Calculated properties

Task: estimate the r²SCAN result for Hf₂Nb₂Au (I4/mmm, no. 139).
Answer: unit cell volume 191.5 Å³ and number of atoms in the cell 10